First-principles data

## ZnBe₃Se₄ (P-43m, No. 215)
r2SCAN results
magnetic moment per atom: 0.00 μB per atom

## Hf₄NiCu (I422, No. 97)
PBE results
magnetic moment per atom: 0.00 μB per atom

## La₂Be₂TiO₇ (P-42₁m, No. 113)
DD-r2SCANH with spin-orbit coupling results
calculated band-gap energy: 6.62 eV

## TlSbGe₂N₄ (I-4, No. 82)
PBEsol results
volume per atom: 14.6 A^3/atom